Computed values

At the DFT-r2SCAN level, HfNdSbO6 (P312, #149) shows a cell volume V of 126.4 Å³ and a number of atoms in the cell of 9.
According to DFT-PBEsol, L10 MnPd (P4/mmm, #123) (remark: not the ground state) has a cell volume V (2 atoms) of 29.16 Å³ and a volume per atom of 14.58 Å³.